With HSE, we obtain for Bi<sub>2</sub>Cu<sub>2</sub>O<sub>2</sub>TeSe(101) surface in #99 (terminated by Bi over Cu, from the bulk band edges) a surface electron affinity of 3.39 eV.
With HSE, we obtain for a neutral Sn vacancy defect (site 1 of 2) in Pb<sub>4</sub>Sn<sub>3</sub>Te<sub>7</sub> in #2 (supercell size: 28 atoms, reference: pure elements) (remark: doubtful: it includes the strain energy of another functional's geometry) a formation energy of 1.05 eV.
Calculations on Ir substituting for Rh in Rh2CuGe in Fm-3m (1 in 16) with GGA-PBEsol yield a density of states within about 0.4 eV of the Fermi level of 0.442 states/eV per atom.
Calculations on Hg<sub>6</sub>TiAs<sub>4</sub>Cl<sub>7</sub> in #205 with r2SCAN+rVV10 yield a field gradient Vzz (Ti) of 8.01 ×10²¹ V/m², a field gradient's asymmetry (Ti) of 0.33, a quadrupole coupling size (Ti) of 47.8 MHz and a highest NQR line (Ti) of 10.1 MHz.
With r²SCAN, we obtain for RuB2-type OsB<sub>2</sub>(001) surface (terminated by Os over 2 B) an outer atoms move out from slab middle (Os) of -0.12 Å.
With r²SCAN, we obtain for LaCu<sub>2</sub>Au<sub>4</sub> in #63 a density of 13.55 g/cm³, an energy above competing phases of 36 meV/atom, a cohesive energy of 4.08 eV/atom and a states at Fermi level of 0.42 per eV per atom.
Calculations on rutile TaO<sub>2</sub> with r²SCAN yield a net magnetic moment of 0.00 μB/atom.
With HSE, we obtain for CuHgBe<sub>2</sub>GaTe<sub>5</sub> in #20 a computed least direct gap of 1.44 eV and a computed band gap with spin-orbit coupling of 1.19 eV.
Calculations on Mg<sub>4</sub>La<sub>4</sub>CdAg<sub>3</sub>In<sub>4</sub> in #215 with PET-OMat-S (machine-learned potential) yield a volume of 25.5 Å³/atom.
Calculations on Ba<sub>4</sub>As<sub>2</sub>I in #166 with r2SCAN+rVV10 yield a net spin moment (with spin-orbit coupling) of 0.76 μB per formula unit.
With MACE-MPA-0 (machine-learned potential), we obtain for Co<sub>3</sub>CuNi<sub>2</sub> in #156 a lowest optical phonon at the zone centre (negative if imaginary) of 72.23 cm⁻¹.
With r²SCAN, we obtain for V<sub>7</sub>Sn in #139 a magnetisation of 0.069 T and a spin polarisation at Fermi level of -4 %.
With r2SCAN+rVV10 with HSE06 band edges, we obtain for P21/m Nb2Se3(10-1) on Pm-3m Ca3SnO(110) (remark: this method failed a lab check: a barrier's change between two metals on one substrate) an electron barrier of 0.74 eV and a hole barrier of -0.49 eV.
Calculations on Rb<sub>2</sub>ZrTe<sub>3</sub> in #14 with HSE yield a computed least direct gap of 0.80 eV, a computed band gap with spin-orbit coupling of 0.68 eV and a computed least direct gap with spin-orbit coupling of 0.68 eV.
Calculations on Sr3BrCl5 in Amm2 with GGA-PBEsol yield a lowest optical phonon at the zone centre (negative if imaginary) of 43.82 cm⁻¹, a mean electronic relative permittivity of 3.358 and a long-wavelength refractive index (mean over directions) of 1.833.
With r²SCAN, we obtain for SrTi2Ir3 in P4/mmm a lowest optical phonon at the zone centre (negative if imaginary) of 63.09 cm⁻¹.
With r²SCAN, we obtain for FrAl<sub>5</sub>S<sub>8</sub> in #12 an energy above hull of 49 meV/atom, a density of 3.71 g/cm³ and a formation energy with spin-orbit coupling of -1.275 eV/atom.
Calculations on TaVCrRu in #216 with r²SCAN yield an electrons per atom (filled shells, Ta 5d) of 3.9, a band centre from the Fermi level (filled shells, Ta 5d) of -3.11 eV, an electrons per atom (filled shells, V 3d) of 3.8, a band centre from the Fermi level (filled shells, V 3d) of -2.34 eV, an electrons per atom (filled shells, Cr 3d) of 5.3 and a band centre from the Fermi level (filled shells, Cr 3d) of -1.77 eV.
With HSE, we obtain for ScP5 in P21/m a computed band gap of 0.70 eV.
With r2SCAN+rVV10, we obtain for a-C:H (22 at.% H, 1.914 g/cc) (remark: a learned potential made the glass) a Young's modulus of 177.931 GPa, a mean coordination of 3.115, a mean bond length of 1.440 Å, a formation energy of 0.353 eV/atom and a pressure of -0.087 GPa.
Calculations on ScAgZn2 in Fm-3m with RPA@r2SCAN (remark: doubtful: it includes the strain energy of another functional's geometry) yield a formation energy of -0.25 eV/atom.
With r2SCAN+U, we obtain for Mg<sub>2</sub>MnSnO<sub>6</sub> in #146 an elastic constant (C11) of 337 GPa, an elastic constant (C12) of 125 GPa, an elastic constant (C13) of 118 GPa, an elastic constant (C33) of 308 GPa, an elastic constant (C44) of 116 GPa and an elastic constant (C14) of 0.0 GPa.
Calculations on Sr<sub>2</sub>MnRhO<sub>6</sub> in #87 with r2SCAN+U yield a net magnetic moment of 0.42 μB/atom.
With r2SCAN+rVV10, we obtain for La<sub>3</sub>RhTe<sub>2</sub> in #139 a nearest neighbours (La–Rh) of 2.65 Å and a nearest neighbours (La–Te) of 3.26 Å.